AlGa2Y6 (#71)
functional: DFT-r2SCAN
plasma frequency: 1.21 eV
rms Fermi velocity: 2.00 ×10⁵ m/s
resistivity times mean free path: 73.0 ×10⁻¹⁶ Ω m²
lowest plasma frequency: 0.94 eV
highest plasma frequency: 1.53 eV
resistivity times mean free path along best axis: 47.5 ×10⁻¹⁶ Ω m²

InPd5 (#189)
functional: DFT-r2SCAN
plasma frequency: 4.68 eV
rms Fermi velocity: 4.33 ×10⁵ m/s
resistivity times mean free path: 11.5 ×10⁻¹⁶ Ω m²
lowest plasma frequency: 4.21 eV
highest plasma frequency: 4.90 eV
resistivity times mean free path along best axis: 10.1 ×10⁻¹⁶ Ω m²

MnHf4 (#87)
functional: DFT-r2SCAN
plasma frequency: 3.26 eV
rms Fermi velocity: 3.13 ×10⁵ m/s
resistivity times mean free path: 15.6 ×10⁻¹⁶ Ω m²
lowest plasma frequency: 2.75 eV
highest plasma frequency: 4.10 eV
resistivity times mean free path along best axis: 10.3 ×10⁻¹⁶ Ω m²

Ga6RhCa2 (#12)
functional: DFT-r2SCAN
plasma frequency: 3.66 eV
rms Fermi velocity: 6.28 ×10⁵ m/s
resistivity times mean free path: 24.6 ×10⁻¹⁶ Ω m²
lowest plasma frequency: 3.27 eV
highest plasma frequency: 3.93 eV
resistivity times mean free path along best axis: 22.1 ×10⁻¹⁶ Ω m²